Calculated properties

crystal & symmetry & case & functional & remark & r2SCAN+U direction-averaged lattice thermal conductivity κ_L at 300 K [W/m·K] & κ_lat along the lowest-conductivity axis (T = 300 K, BTE, r²SCAN+U) [W/m·K] & κ_L,max/κ_L,min at 300 K from the r²SCAN+U phonon BTE \\
\hline
monoclinic Ag₂Ni₃Mn₃FePd(PO₄)₆ & C2, No. 5 & temperature: 300 & Boltzmann equation in r²SCAN+U & without scattering by spins & 1.44 & 1.19 & 1.38 \\